Crystal; Space group; Method; Remark; Result
Ag3Sn2Si3P6; I-43m; DFT-r2SCAN; -; "maximum phonon frequency 482 cm-1; zone-center wavenumber ν_LO of the highest longitudinal mode 479 cm-1; mean phonon frequency 236 cm-1; Θ_D from the first moment of the phonon DOS 453 K; maximum phonon gap width Δω_max 81 cm-1; zero-point energy 43.9 meV per atom"
MgScInS4; Imma; DFT-r2SCAN; -; "maximum phonon frequency 404 cm-1; zone-center wavenumber ν_LO of the highest longitudinal mode 404 cm-1; mean phonon frequency 216 cm-1; Θ_D from the first moment of the phonon DOS 415 K; maximum phonon gap width Δω_max 0 cm-1; zero-point energy 40.2 meV per atom"
3R-NbS2; -; r²SCAN+rVV10; may be too low, without LO-TO splitting; maximum phonon frequency 404 cm-1
SrTiSi2O7; Cmcm; DFT-r2SCAN; -; "maximum phonon frequency 1305 cm-1; zone-center wavenumber ν_LO of the highest longitudinal mode 1305 cm-1; mean phonon frequency 463 cm-1; Θ_D from the first moment of the phonon DOS 889 K; maximum phonon gap width Δω_max 122 cm-1; zero-point energy 86.1 meV per atom"
Ti3C2N; Immm; DFT-r2SCAN; -; "maximum phonon frequency 734 cm-1; mean phonon frequency 435 cm-1; Θ_D from the first moment of the phonon DOS 834 K; zero-point energy 80.8 meV per atom; c_v at 298 K 0.572 J g⁻¹ K⁻¹"
CaInF6; Fm-3m; DFT-r2SCAN; may be too low, without LO-TO splitting; maximum phonon frequency 540 cm-1
HfAu; P4/nmm; DFT-r2SCAN; -; "maximum phonon frequency 165 cm-1; mean phonon frequency 109 cm-1; Θ_D from the first moment of the phonon DOS 210 K; maximum phonon gap width Δω_max 0 cm-1; zero-point energy 20.3 meV per atom; c_v at 298 K 0.130 J g⁻¹ K⁻¹"
Ge3TeSe2; P3m1; r²SCAN+rVV10; -; "maximum phonon frequency 204 cm-1; mean phonon frequency 113 cm-1; Θ_D from the first moment of the phonon DOS 218 K; maximum phonon gap width Δω_max 0 cm-1; zero-point energy 21.1 meV per atom; c_v at 298 K 0.289 J g⁻¹ K⁻¹"